crystal	symmetry	case	theory	result
B₆Sb	R3̄m	-	PBEsol+D3	computed electronic band gap 2.07 eV
In5Bi	Cmmm	-	DFT (r2SCAN)	dNN(In–In) 3.27 Å; In–Bi nearest-neighbor distance 3.32 Å
intermetallic Ni₂CuZn₅	I4/mmm	-	DFT (r2SCAN)	modulus of elasticity in shear 48.8 GPa; elastic modulus (E) 131 GPa; Poisson ratio (ν) 0.35; theoretical density 8.58 g/cm³; bulk modulus 142 GPa; universal anisotropy index A^U 3.1
intermetallic LaIrIn₄	Pmma	(001) slab, thickness t = 22.3 Å	r2SCAN+SOC	workfunction 3.33 eV